{"formula": "U3Ru4Al12", "sg": "#194", "xc": "DFT-r2SCAN", "E_f [eV per atom]": -0.57}